Simulation summary

AlGa2V [#119] by r2SCAN => field gradient Vzz (V) -4.60 ×10²¹ V/m², field gradient's asymmetry (V) 0.00, quadrupole coupling size (V) 5.79 MHz, highest NQR line (V) 1.24 MHz, field gradient Vzz (Al) -0.96 ×10²¹ V/m², field gradient's asymmetry (Al) 0.00
Ga2GePo [#122] by r2SCAN+rVV10 => field gradient Vzz (Ga) -13.5 ×10²¹ V/m², field gradient's asymmetry (Ga) 0.48, quadrupole coupling size (Ga) 55.7 MHz, highest NQR line (Ga) 28.9 MHz, field gradient Vzz (Ge) -0.82 ×10²¹ V/m², field gradient's asymmetry (Ge) 0.00
Br5CaCdTl [#15] by r2SCAN+rVV10 => field gradient Vzz (Cd) -4.09 ×10²¹ V/m², field gradient's asymmetry (Cd) 0.36
Y3Au4Zn2 [Amm2] by r2SCAN => field gradient Vzz (Zn) -0.52 ×10²¹ V/m², field gradient's asymmetry (Zn) 0.59, quadrupole coupling size (Zn) 1.53 MHz, highest NQR line (Zn) 0.432 MHz
F5KLiRh [#15] by r2SCAN => field gradient Vzz (K) 3.03 ×10²¹ V/m², field gradient's asymmetry (K) 0.22, quadrupole coupling size (K) 4.41 MHz, highest NQR line (K) 2.22 MHz, field gradient Vzz (Li) 0.053 ×10²¹ V/m², field gradient's asymmetry (Li) 0.65
K2S4Si [#12] by r2SCAN+rVV10 => field gradient Vzz (Si) -4.10 ×10²¹ V/m², field gradient's asymmetry (Si) 0.30
NiRhP6 [C2/m] by r2SCAN => field gradient Vzz (Ni) -2.22 ×10²¹ V/m², field gradient's asymmetry (Ni) 0.80, quadrupole coupling size (Ni) 8.71 MHz, highest NQR line (Ni) 4.79 MHz, field gradient Vzz (Rh) -2.29 ×10²¹ V/m², field gradient's asymmetry (Rh) 0.13
As4Ba8Br3Cl [#166] by r2SCAN+rVV10 => field gradient Vzz (Br) -3.00 ×10²¹ V/m², field gradient's asymmetry (Br) 0.10, quadrupole coupling size (Br) 22.4 MHz, highest NQR line (Br) 11.2 MHz, field gradient Vzz (Cl) -1.09 ×10²¹ V/m², field gradient's asymmetry (Cl) 0.00